DFT results

According to r2SCAN+rVV10, SiAs₂ (#62) has a hole density-of-states effective mass of 1.3 m0, an effective valence band density of states (300 K) of 3.7e+19 per cm³ and an energy separation ΔE to the next valence band of 0.00 eV.

According to r2SCAN+rVV10, ordered Zr₀.₅Ti₀.₅S₂ (#10) has a hole density-of-states effective mass of 2.6 m0, an effective valence band density of states (300 K) of 1.1e+20 per cm³ and an energy separation ΔE to the next valence band of 0.01 eV.

According to r2SCAN+rVV10, GaUCl₆ (#12) has a hole density-of-states effective mass of 4.9 m0, an effective valence band density of states (300 K) of 2.7e+20 per cm³ and a splitting between the top valence band and the next same-spin band of 0.00 eV.

At the r2SCAN+rVV10 level, NaPH₂Se₂ (#12) shows a hole density-of-states effective mass of 2.1 m0, an effective valence band density of states (300 K) of 7.8e+19 per cm³ and an energy separation ΔE to the next valence band of 0.17 eV.

According to r2SCAN+rVV10, YScI₆ (#5) has a hole density-of-states effective mass of 2.0 m0, an effective valence band density of states (300 K) of 6.8e+19 per cm³ and an energy separation ΔE to the next valence band of 0.00 eV.

According to r2SCAN+rVV10, KVOBr4 (C2) has a hole density-of-states effective mass of 9.3 m0, an effective valence band density of states (300 K) of 7.2e+20 per cm³ and an energy separation ΔE to the next valence band of 0.11 eV.